At the r²SCAN+rVV10 level, Cs2Mn3S4 (cesium manganese sulfide) in Ibam, No. 72 (calculated at 300 K) shows a frequency below which phonons contribute 50% of κL of 37 cm-1 and a frequency below which phonons contribute 90% of κL of 132 cm-1.
According to r²SCAN+rVV10, TaNiS5 (tantalum nickel sulfide) in Cmcm, No. 63 (calculated at 600 K) has a frequency below which phonons contribute 50% of κL of 56 cm-1 and a frequency below which phonons contribute 90% of κL of 152 cm-1.
According to r²SCAN+rVV10, CsGdS2 in R-3m (at 600 K) has a frequency below which phonons contribute 50% of κL of 47 cm-1 and a frequency below which phonons contribute 90% of κL of 108 cm-1.
At the r2SCAN level, La2CuInS5 in Pnma (at 300 K) shows a frequency below which phonons contribute 50% of κL of 40 cm-1 and a frequency below which phonons contribute 90% of κL of 118 cm-1.
At the r2SCAN level, Cs2PdC2 in P-3m1 (at 300 K) shows a frequency below which phonons contribute 50% of κL of 99 cm-1 and a frequency below which phonons contribute 90% of κL of 224 cm-1.
According to r²SCAN+rVV10, orthorhombic palladium disulfide in Pbca, No. 61 (calculated at 600 K) has a frequency below which phonons contribute 50% of κL of 57 cm-1 and a frequency below which phonons contribute 90% of κL of 126 cm-1.
At the r2SCAN level, C4MgO12Zn3 in R-3, No. 148 (calculated at 600 K) shows a frequency below which phonons contribute 50% of κL of 91 cm-1 and a frequency below which phonons contribute 90% of κL of 282 cm-1.
According to r2SCAN, TiAl3-type Pd3V (calculated at 600 K) has a frequency below which phonons contribute 50% of κL of 85 cm-1 and a frequency below which phonons contribute 90% of κL of 164 cm-1.
According to r2SCAN, Sr2P2S6 in P21/c (at 600 K) has a frequency below which phonons contribute 50% of κL of 34 cm-1 and a frequency below which phonons contribute 90% of κL of 75 cm-1.
At the r²SCAN+U level, Ba2TaWO6 (barium tantalum tungsten oxide) in Fm-3m, No. 225 (calculated at 300 K) shows a frequency below which phonons contribute 50% of κL of 84 cm-1 and a frequency below which phonons contribute 90% of κL of 227 cm-1.
At the r²SCAN+rVV10 level, europium(II) iodide in Pnma, No. 62 (calculated at 300 K) shows a frequency below which phonons contribute 50% of κL of 22 cm-1 and a frequency below which phonons contribute 90% of κL of 71 cm-1.
At the r²SCAN+U level, BiCoIrO6 (bismuth cobalt iridium oxide) in P4_2nm, No. 102 (calculated at 600 K) shows a frequency below which phonons contribute 50% of κL of 60 cm-1 and a frequency below which phonons contribute 90% of κL of 132 cm-1.